Simulation summary

Calculations on GdB6 (Pm-3m) with DFT-PBE yield a net magnetic moment of 0.00 μB/formula unit. With r2SCAN+rVV10, we obtain for AgHg2InSe4 (silver mercury indium selenide) (Cm) a net magnetic moment of 0.00 μB/formula unit. Calculations on In3Bi2O4F7 (P2/c) with r2SCAN+rVV10 yield a net magnetic moment of 0.00 μB/formula unit. With r2SCAN+U+rVV10, we obtain for N2O2CoF4 (P2/m) a net magnetic moment of 0.00 μB/formula unit. With r2SCAN+rVV10, we obtain for LuSiH4Cl3 (R-3) a net magnetic moment of 0.00 μB/formula unit. Calculations on Y6CrIn2N3 (yttrium chromium indium nitride) (C2/m) with DFT-r2SCAN (remark: another spin order may be lower) yield a net magnetic moment of 4.95 μB/formula unit. With r2SCAN+U+rVV10, we obtain for Cs3KMn2Cl8 (cesium potassium manganese chloride) (P-3m1) a net magnetic moment of 0.00 μB/formula unit. Calculations on the Fe-Al compound Fe8Al3 (R-3m) with DFT-r2SCAN yield a net magnetic moment of 19.52 μB/formula unit. Calculations on Fe2P2O7 (C2/m) with rev-vdW-DF2 (remark: other calculations of this phase find no net moment) yield a net magnetic moment of 8.00 μB/formula unit. Calculations on GaCrSnO6 (P42nm) with DFT-r2SCAN yield a net magnetic moment of 0.00 μB/formula unit. Calculations on the Fe-Pt-Zn compound FePt5Zn4 (P4/mmm) with DFT (LDA) (remark: another spin order may be lower) yield a net magnetic moment of 3.35 μB/formula unit. With DFT-HSE06, we obtain for the Mn-Ni-Co-Pt compound MnNi3Co3Pt (P4mm) (remark: doubtful: the cell isn't fully relaxed; another spin order may be lower) a net magnetic moment of 13.13 μB/formula unit. Calculations on Y3Ag2Si3 (yttrium silver silicide) (Cmcm) with DFT-r2SCAN yield a net magnetic moment of 0.94 μB/formula unit. Calculations on TiVCo2P2 (titanium vanadium cobalt phosphide) (P-4m2) with DFT-r2SCAN (remark: another spin order may be lower) yield a net magnetic moment of 1.00 μB/formula unit. Calculations on PdLa2SiO6 (C2/c) with DFT-r2SCAN yield a net magnetic moment of 0.00 μB/formula unit. With r2SCAN+rVV10, we obtain for CaGa2Si2As4 (R-3m) a net magnetic moment of 0.00 μB/formula unit.